Computed values

orthorhombic Sc<sub>2</sub>TaOs<sub>3</sub> (Cmmm) / DFT-r2SCAN / ΔE<sub>f</sub>: -0.6 eV/atom
monoclinic CoTi(SO<sub>4</sub>)<sub>3</sub> (Cc) / r²SCAN+U / ΔE<sub>f</sub>: -1.8 eV/atom
monoclinic Pd<sub>8</sub>Ga<sub>2</sub>Sb (C2/m) / DFT-r2SCAN / ΔE<sub>f</sub>: -0.5 eV/atom
monoclinic AgCuFeF<sub>6</sub> (C2/c) / r²SCAN+U / ΔE<sub>f</sub>: -2.0 eV/atom
tetragonal ordered MgSn<sub>0.5</sub>Ge<sub>0.5</sub>P<sub>2</sub> (I-4) / SCAN+rVV10 / ΔE<sub>f</sub>: -0.4 eV/atom
K3NbF8 (P63mc) / DFT-r2SCAN / ΔE<sub>f</sub>: -3.3 eV/atom
Ti3Co2Ni3 (P-62m) / DFT-r2SCAN / ΔE<sub>f</sub>: -0.3 eV/atom
Ca₂HFBr₂ (#115) / DFT-HSE06 / ΔE<sub>f</sub>: -2.3 eV/atom
hexagonal SrMgAg<sub>2</sub> (P6<sub>3</sub>/mmc) / DFT-r2SCAN / ΔE<sub>f</sub>: -0.2 eV/atom
orthorhombic WNb<sub>2</sub>Al<sub>9</sub> (Fmmm) / DFT-r2SCAN / ΔE<sub>f</sub>: -0.4 eV/atom
orthorhombic CdInAlO<sub>4</sub> (Imma) / DFT-r2SCAN / ΔE<sub>f</sub>: -2.2 eV/atom
RbY3Ag2Te6 (C2/m) / r²SCAN+rVV10 / ΔE<sub>f</sub>: -1.2 eV/atom
hexagonal Sr<sub>2</sub>Mg<sub>12</sub>Ag<sub>7</sub> (P-6) / DFT-r2SCAN / ΔE<sub>f</sub>: -0.2 eV/atom
tetragonal ordered Zr<sub>0.5</sub>Ti<sub>0.5</sub>Cl<sub>2</sub>F (I4/mmm) / DFT (LDA) (remark: doubtful: it includes the strain energy of another functional's geometry) / ΔE<sub>f</sub>: -2.4 eV/atom
cubic PtAg<sub>7</sub> (Fm-3m) / DFT-r2SCAN / ΔE<sub>f</sub>: 0.0 eV/atom
trigonal RbLiTeCl<sub>6</sub> (P312) / PET-MAD-S 1.6 (machine-learned potential) / ΔE<sub>f</sub>: -1.4 eV/atom
rhombohedral MgZr(BO<sub>3</sub>)<sub>2</sub> (R-3) / DFT-r2SCAN / ΔE<sub>f</sub>: -3.0 eV/atom
orthorhombic Co<sub>3</sub>Ir<sub>3</sub>Al<sub>5</sub>Ge (Cmm2) / rSCAN (remark: doubtful: it includes the strain energy of another functional's geometry) / ΔE<sub>f</sub>: -0.7 eV/atom
orthorhombic C<sub>2</sub>NF<sub>3</sub> (Pnma) / HSE06+D3 / ΔE<sub>f</sub>: -0.9 eV/atom
tetragonal W<sub>3</sub>Ga (P4/nmm) / DFT-r2SCAN / ΔE<sub>f</sub>: 0.1 eV/atom
G-phase Ta<sub>6</sub>Co<sub>16</sub>Si<sub>7</sub> / DFT-r2SCAN / ΔE<sub>f</sub>: -0.5 eV/atom
monoclinic ordered LaSe<sub>0.25</sub>S<sub>0.75</sub>At (Cm) / DFT (LDA) (remark: doubtful: it includes the strain energy of another functional's geometry) / ΔE<sub>f</sub>: -1.9 eV/atom
monoclinic CoScVS<sub>4</sub> (Cm) / r²SCAN+rVV10 / ΔE<sub>f</sub>: -1.3 eV/atom
tetragonal CaZn<sub>11</sub> (I4<sub>1</sub>/amd) / DFT-r2SCAN / ΔE<sub>f</sub>: -0.2 eV/atom